compound & space group & system & theory & remark & result \\
\hline
CuCoPu2O8 & Cmmm & - & r2SCAN+U & - & calculated band gap 0.63 eV \\
Cd$_{3}$Zn$_{2}$Te$_{5}$ & I-4m2, #119 & - & LDA+SOC & doubtful: it includes the strain energy of another functional's geometry & formation energy -0.34 eV/atom \\
In$_{2}$PbF$_{4}$ & I4/mmm, #139 & 2D sheet, 4L & r2SCAN+rVV10 & - & cleavage energy 0.47 J/m2 \\
CaNi4O8 & R-3m & -1% uniaxial strain along [0001] & rev-vdW-DF2+U & - & largest spin moment on one atom 1.730 μB \\
K$_{3}$Na$_{2}$LiTeO$_{6}$ & Cc, #9 & - & HSE & - & calculated band gap 4.15 eV \\
GdAl$_{2}$Si$_{2}$ & P-3m1, #164 & Y on the Gd site, 1 out of 6 & SCAN+rVV10 & - & density of states within about 0.4 eV of the Fermi level 0.297 states/eV per atom; spin polarisation near the Fermi level 6.11 %; net spin moment of the cell 36.68 μB; largest spin moment on one atom 6.969 μB \\
In$_{3}$GaSe$_{2}$S$_{2}$ & R3m, #160 & under biaxial strain of -1% in the (0001) plane & r2SCAN+D3(BJ) & without LO-TO splitting & highest zone-center phonon 299 cm-1 \\
film of tetragonal GeO$_{2}$(100) on cubic ScN(100) & - & - & r2SCAN+rVV10 & - & work of separation 0.667 J/m²; shortest distance across 2.25 Å; interface dipole 2.39 eV \\
SrCdB$_{2}$O$_{5}$ & C2/c, #15 & - & r²SCAN & - & rms displacement along one axis at 0 K (Sr) 0.041 Å; rms displacement along one axis at 0 K (Cd) 0.038 Å; rms displacement along one axis at 0 K (B) 0.054 Å; rms displacement along one axis at 0 K (O) 0.060 Å \\
NaTlPbCl6 & P-31c, No. 163 & - & r2SCAN+rVV10 & - & field gradient Vzz (Na) 0.134 ×10²¹ V/m²; field gradient's asymmetry (Na) 0.00; quadrupole coupling size (Na) 0.336 MHz; highest NQR line (Na) 0.168 MHz; field gradient Vzz (Tl) 1.08 ×10²¹ V/m²; field gradient's asymmetry (Tl) 0.00 \\
Hf2PtS5Se & P3m1 & +2% uniaxial strain along [1-100], other dimensions held & r2SCAN+D3(BJ) & - & lowest optical phonon at the zone centre (negative if imaginary) 19.47 cm⁻¹ \\
Sr$_{5}$Al$_{2}$As$_{6}$(110) & Pbam, #55 & half a plane of Sr termination above Al, from the bulk band edges & HSE & - & surface ionization energy 3.41 eV \\